First-principles data

[MS2] GaAlN₂ (P3m1, trigonal): unit cell volume = 43.18 Å³, number of formula units Z = 1
[PET-OMAD-S (machine-learned potential)] CsRb₂As (Fm-3m, cubic): volume of the conventional unit cell (16 atoms) = 603.2 Å³
[SevenNet-0 (machine-learned potential)] Ga₂S₃ (digallium trisulfide) (Cm, monoclinic): volume of the conventional unit cell = 500.3 Å³, number of atoms in the cell = 20
[DFT (PBE)] Mn₂ZrWO₈ (Amm2, orthorhombic): unit cell volume (Z = 2) = 332.6 Å³
[DFT (PBEsol)] half-Heusler MgCuSb (F-43m, cubic): cell volume (12 atoms) = 234.5 Å³
[MACE-MPA-0 (machine-learned potential)] KNaSrCaCl₆ (R3, rhombohedral): unit cell volume (hexagonal axes, 30 atoms) = 928.4 Å³
[DFT (r2SCAN)] CsBePO₄ (caesium beryllium phosphate) (P6₃mc, hexagonal): volume of the conventional unit cell (14 atoms) = 195.4 Å³, volume per atom = 13.96 Å³
[hybrid DFT (HSE06)] TiCu4Al3 (P4/mmm): cell volume V (Z = 1) = 107.7 Å³, volume per atom = 13.46 Å³